Compound, Space group, Functional, Remark, Result
non-crystalline SnO2-Ga2O3-In2O3-ZnO (molar ratio 53.8:18.6:9.6:17.9), -, r2SCAN+rVV10, a learned potential made the glass, vibrational contribution to the entropy at room temperature 2.42 k_B per atom; vibrational zero-point energy 67.3 meV per atom
Mg3ZrIn4, I4/mmm, DFT (r2SCAN), -, ΔE_hull 64 meV per atom; cohesive energy of the solid 2.74 eV/atom; total DOS at the Fermi energy 0.42 per eV per atom; band value of the electronic specific heat coefficient 7.92 mJ/(mol K²); calculated density 5.88 g/cm³
MgNiCuSn, F-43m, PBEsol+DMFT, -, electronic specific heat coefficient 2.912 mJ/(mol K²)
Ag9Zn2Ga, P4/mmm, DFT (r2SCAN), -, ΔE_hull 26 meV per atom; cohesive energy of the solid 2.63 eV/atom; total DOS at the Fermi energy 0.28 per eV per atom; band value of the electronic specific heat coefficient 7.9 mJ/(mol K²); calculated density 9.75 g/cm³